Computed values

When tetragonal Mg2Co5InB2 in P4/mbm is calculated with r²SCAN, the boron 2p occupation number per atom is 2.8 and the barycentre of the filled part of the B 2p band referenced to the Fermi energy is -4.05 eV.

When SrPdZnSn2 in P4/nmm is calculated with r²SCAN, the tin 5p occupation number per atom is 3.3 and the barycentre of the filled part of the Sn 5p band referenced to the Fermi energy is -2.64 eV.